First-principles data

r²SCAN predicts that tetragonal CsTi₂As₂O (P4/mmm, no. 123) has a unit cell volume (6 atoms) of 134.8 Å³ and a volume per atom of 22.47 Å³.
MACE-MPA-0 (machine-learned potential) gives hexagonal InGaO₃ (P6₃/mmc, no. 194) a unit cell volume of 120.1 Å³ and a number of formula units Z of 2.
GFN1-xTB (tight binding) gives rhombohedral In₅NP₂As₂ (R3m, no. 160) a unit cell volume (hexagonal axes) of 749.9 Å³ and a number of formula units Z of 3.
rVV10 predicts that SnGeTe2 (Pmn21) has a unit cell volume of 256.5 Å³, a number of formula units Z of 2 and a volume per atom of 32.06 Å³.
vdW-DF2 predicts that tetragonal Au₅GaSb (P4/mmm, no. 123) has a unit cell volume of 157.5 Å³ and a number of formula units Z of 1.
r2SCAN+U gives KGdZn6Ni12O32 (Cm) a unit cell volume (104 atoms) of 1059 Å³.
MACE-MPA-0 (machine-learned potential) gives tetragonal Hf₅Fe₄Cu (P4/mmm, no. 123) a unit cell volume of 157.4 Å³ and a number of atoms in the cell of 10.
PET-MAD-S 1.6 (machine-learned potential) predicts that monoclinic Ni₄SiGe₃ (Pm, no. 6) has a unit cell volume of 103.7 Å³ and a number of formula units Z of 1.
r²SCAN gives Sc10In3Bi3 (P-62m) a unit cell volume (16 atoms) of 385.4 Å³.
r2SCAN+D4 predicts that tetragonal Cu₂ICl (P4/nmm, no. 129) has a unit cell volume (8 atoms) of 178.7 Å³.
r2SCAN+D4 predicts that AgZnIn2 (R-3m) has a unit cell volume (hexagonal axes, Z = 3) of 243.6 Å³ and a volume per atom of 20.30 Å³.
r2SCAN+U gives normal spinel ZnFe₂O₄ a unit cell volume (Z = 8) of 603.1 Å³.
r²SCAN gives cubic LiNbRuGe (F4̄3m, no. 216) a unit cell volume (16 atoms) of 225.5 Å³.
HISS gives monoclinic Ca₂SiSe₅ (Cm, no. 8) a unit cell volume of 424.7 Å³ and a number of atoms in the cell of 16.
GGA-PBEsol predicts that GaAlP2 (P3m1) has a unit cell volume (12 atoms) of 243.4 Å³.
PET-OMat-S+D3(BJ) (machine-learned potential) gives monoclinic In₂GaSe₂S (Cm, no. 8) a unit cell volume of 643.7 Å³ and a number of formula units Z of 4.
GGA-PBEsol predicts that monoclinic YInCu₂Te₄ (P2/m, no. 10) has a unit cell volume of 214.8 Å³ and a number of formula units Z of 1.
r²SCAN gives Cu3SbS3 (P21/c) a unit cell volume of 1066 Å³ and a number of formula units Z of 8.
GGA-PBEsol predicts that rhombohedral In₂PAs (R3m, no. 160) has a unit cell volume (hexagonal axes) of 319.5 Å³, a number of formula units Z of 3 and a volume per atom of 26.63 Å³.
GGA-PBEsol gives cubic PtIr₃Al₄ (Im3̄m, no. 229) a unit cell volume (Z = 2) of 217.9 Å³.
r2SCAN+rVV10 gives monoclinic Na₃Pb₂TaSe₆ (C2/m, no. 12) a unit cell volume of 606.5 Å³ and a number of atoms in the cell of 24.
GGA-PBE predicts that Mo has a unit cell volume of 31.64 Å³, a number of atoms in the cell of 2 and a volume per atom of 15.82 Å³.
r2SCAN+rVV10 gives tetragonal PbHgF₄ (I4₁/amd, no. 141) a unit cell volume (Z = 4) of 369.6 Å³.
PBE+D3(BJ) gives ZrBr (R-3m) a unit cell volume (hexagonal axes) of 294.5 Å³, a number of atoms in the cell of 12 and a volume per atom of 24.54 Å³.
optB86b-vdW predicts that Nb2WMo (Fm-3m) has a unit cell volume of 266.2 Å³ and a number of atoms in the cell of 16.
r²SCAN predicts that Ba3Ag4As4 (Immm) has a unit cell volume of 548.0 Å³, a number of formula units Z of 2 and a volume per atom of 24.91 Å³.
GGA-PBEsol predicts that C40 NbSi₂ (P6₂22, no. 180) has a unit cell volume of 129.6 Å³, a number of formula units Z of 3 and a volume per atom of 14.40 Å³.
BEEF-vdW predicts that tetragonal Cd₃Zn₂Sn (P4/mmm, no. 123) has a unit cell volume of 133.4 Å³ and a number of atoms in the cell of 6.
r²SCAN predicts that rhombohedral Pb₇STe₆ (R3̄m, no. 166) has a unit cell volume (hexagonal axes) of 1410 Å³ and a number of atoms in the cell of 42.
r2SCAN+rVV10 gives orthorhombic Ni₃GeS₅ (Cmcm, no. 63) a unit cell volume (36 atoms) of 639.7 Å³.
GGA-PBEsol predicts that trigonal CaLaAg₂Pb₂ (P3̄m1, no. 164) has a unit cell volume (Z = 1) of 153.2 Å³ and a volume per atom of 25.53 Å³.
r²SCAN predicts that tetragonal Cu₃Zn (I4/mmm, no. 139) has a unit cell volume of 95.28 Å³ and a number of formula units Z of 2.